Computed values

C11H21AlO6 (P-1, triclinic) | r2SCAN+rVV10 | average volume per atom: 9.1 Å3/atom
C7H7CaNO6 (C2/c) | r2SCAN+rVV10 | powder SHG coefficient: 0.00 pm/V | max. d_SHG (all polarizations parallel): 0.00 pm/V